Calculated properties

CdAlInO4 (#74) / LDA / cell volume V (Z = 4): 332.2 Å³
PdInSn (#216) / r2SCAN / cell volume V: 265.7 Å³ / number of formula units Z: 4 / volume per atom: 22.14 Å³
Cu2In2SnSb (#160) / MACE-MPA-0 (machine-learned potential) / cell volume V (hexagonal axes): 414.0 Å³ / number of atoms in the cell: 18
TiCrB4 (P6/mmm) / r2SCAN / cell volume V (6 atoms): 49.02 Å³ / volume per atom: 8.170 Å³
TlAgCeF6 (#163) / r2SCAN / cell volume V (Z = 2): 372.8 Å³ / volume per atom: 20.71 Å³
Ba2Te2Se3S (Fmm2) / HSE06 / cell volume V: 988.1 Å³ / number of atoms in the cell: 32
Pd2Ga3 (#164) / LDA / cell volume V: 78.31 Å³ / number of formula units Z: 1
NaSi3As3 (#55) / r2SCAN / cell volume V (Z = 4): 661.9 Å³